Calculated properties

As4Co4HfTi2 [Pm, monoclinic]
functional: r2SCAN
Hf 5d partial density of states at the Fermi level per eV per Hf atom: 0.26
Ti 3d partial density of states at the Fermi level per eV per Ti atom: 0.67
Co 3d partial density of states at the Fermi level per eV per Co atom: 0.59
As 4s partial density of states at the Fermi level per eV per As atom: 0.009
As 4p partial density of states at the Fermi level per eV per As atom: 0.090

Mo2RuV3 [Cmmm, orthorhombic]
functional: r2SCAN
V 3d partial density of states at the Fermi level per eV per V atom: 0.45
Mo 4d partial density of states at the Fermi level per eV per Mo atom: 0.53
Ru 4d partial density of states at the Fermi level per eV per Ru atom: 0.40

Mo6Fe11C5 [C2/m]
functional: r2SCAN
Mo 4d partial density of states at the Fermi level per eV per Mo atom: 0.75
Fe 3d partial density of states at the Fermi level per eV per Fe atom: 0.59
C 2p partial density of states at the Fermi level per eV per C atom: 0.13

Nb2PdRu [P4/mmm, tetragonal]
functional: r2SCAN
Nb 4d partial density of states at the Fermi level per eV per Nb atom: 1.01
Ru 4d partial density of states at the Fermi level per eV per Ru atom: 0.63
Pd 4d partial density of states at the Fermi level per eV per Pd atom: 0.27

LaPtBi (lanthanum platinum bismuthide) [P6_3mc, hexagonal]
functional: r²SCAN+rVV10
La 5d partial density of states at the Fermi level per eV per La atom: 0.21
La 4f partial density of states at the Fermi level per eV per La atom: 0.019
Pt 5d partial density of states at the Fermi level per eV per Pt atom: 0.036
Bi 6s partial density of states at the Fermi level per eV per Bi atom: 0.004
Bi 6p partial density of states at the Fermi level per eV per Bi atom: 0.029

Ca2Pd3In [R-3m]
functional: r2SCAN
Ca 3d partial density of states at the Fermi level per eV per Ca atom: 0.25
Pd 4d partial density of states at the Fermi level per eV per Pd atom: 0.20
In 5s partial density of states at the Fermi level per eV per In atom: 0.054
In 5p partial density of states at the Fermi level per eV per In atom: 0.85

CsCl-type HgPr
functional: r2SCAN
Pr 5d partial density of states at the Fermi level per eV per Pr atom: 1.54
Hg 5d partial density of states at the Fermi level per eV per Hg atom: 0.034

PdRuY2 [P4/mmm, tetragonal]
functional: r2SCAN
Y 4d partial density of states at the Fermi level per eV per Y atom: 0.27
Ru 4d partial density of states at the Fermi level per eV per Ru atom: 0.34
Pd 4d partial density of states at the Fermi level per eV per Pd atom: 0.15

Ru3Y2Zr [Cmmm, orthorhombic]
functional: r2SCAN
Y 4d partial density of states at the Fermi level per eV per Y atom: 0.35
Zr 4d partial density of states at the Fermi level per eV per Zr atom: 0.40
Ru 4d partial density of states at the Fermi level per eV per Ru atom: 0.39

YNi2Al5 [I4/mmm]
functional: r2SCAN
Y 4d partial density of states at the Fermi level per eV per Y atom: 0.55
Ni 3d partial density of states at the Fermi level per eV per Ni atom: 0.42
Al 3p partial density of states at the Fermi level per eV per Al atom: 0.21

Al4LaSc5 [P4/mmm, tetragonal]
functional: r2SCAN
La 5d partial density of states at the Fermi level per eV per La atom: 0.89
La 4f partial density of states at the Fermi level per eV per La atom: 0.15
Sc 3d partial density of states at the Fermi level per eV per Sc atom: 0.61
Al 3p partial density of states at the Fermi level per eV per Al atom: 0.10

MoNbW4 [C2/m, monoclinic]
functional: r2SCAN
Nb 4d partial density of states at the Fermi level per eV per Nb atom: 0.31
W 5d partial density of states at the Fermi level per eV per W atom: 0.29
Mo 4d partial density of states at the Fermi level per eV per Mo atom: 0.32

GaPd9V2 [P4/mmm, tetragonal]
functional: r2SCAN
V 3d partial density of states at the Fermi level per eV per V atom: 1.09
Pd 4d partial density of states at the Fermi level per eV per Pd atom: 0.42
Ga 4s partial density of states at the Fermi level per eV per Ga atom: 0.055
Ga 4p partial density of states at the Fermi level per eV per Ga atom: 0.14

Y6Rh5Ir [Cmmm]
functional: r2SCAN
Y 4d partial density of states at the Fermi level per eV per Y atom: 0.24
Rh 4d partial density of states at the Fermi level per eV per Rh atom: 0.40
Ir 5d partial density of states at the Fermi level per eV per Ir atom: 0.34

Mo2Pd6Pt [C2/m, monoclinic]
functional: r2SCAN
Mo 4d partial density of states at the Fermi level per eV per Mo atom: 1.60
Pd 4d partial density of states at the Fermi level per eV per Pd atom: 0.56
Pt 5d partial density of states at the Fermi level per eV per Pt atom: 0.61

Mn7W6 [R-3m, rhombohedral]
functional: r2SCAN
W 5d partial density of states at the Fermi level per eV per W atom: 0.63
Mn 3d partial density of states at the Fermi level per eV per Mn atom: 0.66

AmBi2BrO4 [P4/mmm, tetragonal]
functional: r2SCAN
Bi 6s partial density of states at the Fermi level per eV per Bi atom: 0.001
Bi 6p partial density of states at the Fermi level per eV per Bi atom: 0.002
Am 6d partial density of states at the Fermi level per eV per Am atom: 0.001
Am 5f partial density of states at the Fermi level per eV per Am atom: 0.64
O 2p partial density of states at the Fermi level per eV per O atom: 0.014
Br 4p partial density of states at the Fermi level per eV per Br atom: 0.001

Ba2Cu2Sn [C2/c]
functional: r2SCAN
Ba 5d partial density of states at the Fermi level per eV per Ba atom: 0.11
Cu 3d partial density of states at the Fermi level per eV per Cu atom: 0.016
Sn 5s partial density of states at the Fermi level per eV per Sn atom: 0.008
Sn 5p partial density of states at the Fermi level per eV per Sn atom: 0.088

Au2Sn2Sr [C2/m, monoclinic]
functional: r2SCAN
Sr 4d partial density of states at the Fermi level per eV per Sr atom: 0.36
Au 5d partial density of states at the Fermi level per eV per Au atom: 0.10
Sn 5s partial density of states at the Fermi level per eV per Sn atom: 0.051
Sn 5p partial density of states at the Fermi level per eV per Sn atom: 0.48

AgInS2 [P3m1]
functional: r²SCAN+rVV10
Ag 4d partial density of states at the Fermi level per eV per Ag atom: 0.14
In 5s partial density of states at the Fermi level per eV per In atom: 0.035
In 5p partial density of states at the Fermi level per eV per In atom: 0.024
S 3p partial density of states at the Fermi level per eV per S atom: 0.16

Hf4Co7Ge6 [Im-3m]
functional: r2SCAN
Hf 5d partial density of states at the Fermi level per eV per Hf atom: 0.40
Co 3d partial density of states at the Fermi level per eV per Co atom: 0.56
Ge 4s partial density of states at the Fermi level per eV per Ge atom: 0.014
Ge 4p partial density of states at the Fermi level per eV per Ge atom: 0.11

IrRh5 [C2/m, monoclinic]
functional: r2SCAN
Rh 4d partial density of states at the Fermi level per eV per Rh atom: 1.11
Ir 5d partial density of states at the Fermi level per eV per Ir atom: 1.10

C2Hf3Sn MAX phase
functional: r2SCAN
Hf 5d partial density of states at the Fermi level per eV per Hf atom: 0.39
Sn 5s partial density of states at the Fermi level per eV per Sn atom: 0.020
Sn 5p partial density of states at the Fermi level per eV per Sn atom: 0.17
C 2p partial density of states at the Fermi level per eV per C atom: 0.057

Cl9Cs3Cu2Hg [P-3m1, trigonal]
functional: r²SCAN+U+rVV10
Cu 3d partial density of states at the Fermi level per eV per Cu atom: 0.59
Hg 5d partial density of states at the Fermi level per eV per Hg atom: 0.12
Cl 3p partial density of states at the Fermi level per eV per Cl atom: 0.26

CuMg4Pt2 [R-3m, rhombohedral]
functional: r2SCAN
Pt 5d partial density of states at the Fermi level per eV per Pt atom: 0.15
Cu 3d partial density of states at the Fermi level per eV per Cu atom: 0.050

Ga2SrZn2 [I4/mmm, tetragonal]
functional: r2SCAN
Sr 4d partial density of states at the Fermi level per eV per Sr atom: 0.37
Zn 3d partial density of states at the Fermi level per eV per Zn atom: 0.012
Ga 4s partial density of states at the Fermi level per eV per Ga atom: 0.037
Ga 4p partial density of states at the Fermi level per eV per Ga atom: 0.44

Cu2GaSc6 [Immm, orthorhombic]
functional: r2SCAN
Sc 3d partial density of states at the Fermi level per eV per Sc atom: 0.93
Cu 3d partial density of states at the Fermi level per eV per Cu atom: 0.15
Ga 4s partial density of states at the Fermi level per eV per Ga atom: 0.021
Ga 4p partial density of states at the Fermi level per eV per Ga atom: 0.37

Ge2LaPtZn [P4/nmm, tetragonal]
functional: r2SCAN
La 5d partial density of states at the Fermi level per eV per La atom: 0.41
La 4f partial density of states at the Fermi level per eV per La atom: 0.079
Pt 5d partial density of states at the Fermi level per eV per Pt atom: 0.19
Zn 3d partial density of states at the Fermi level per eV per Zn atom: 0.010
Ge 4s partial density of states at the Fermi level per eV per Ge atom: 0.032
Ge 4p partial density of states at the Fermi level per eV per Ge atom: 0.25

AgAu14Sn [P4/mmm, tetragonal]
functional: r2SCAN
Ag 4d partial density of states at the Fermi level per eV per Ag atom: 0.047
Au 5d partial density of states at the Fermi level per eV per Au atom: 0.11
Sn 5s partial density of states at the Fermi level per eV per Sn atom: 0.16
Sn 5p partial density of states at the Fermi level per eV per Sn atom: 0.54

K2MgBr6 [C2/m]
functional: r²SCAN+rVV10
Br 4p partial density of states at the Fermi level per eV per Br atom: 0.15

Au2SbSe [R-3m]
functional: r2SCAN
Au 5d partial density of states at the Fermi level per eV per Au atom: 0.15
Sb 5s partial density of states at the Fermi level per eV per Sb atom: 0.064
Sb 5p partial density of states at the Fermi level per eV per Sb atom: 0.47
Se 4p partial density of states at the Fermi level per eV per Se atom: 0.45

EuF8LiU [I-4, tetragonal]
functional: r²SCAN+U
Eu 5d partial density of states at the Fermi level per eV per Eu atom: 0.021
Eu 4f partial density of states at the Fermi level per eV per Eu atom: 4.79
U 6d partial density of states at the Fermi level per eV per U atom: 0.019
U 5f partial density of states at the Fermi level per eV per U atom: 4.60
F 2p partial density of states at the Fermi level per eV per F atom: 0.090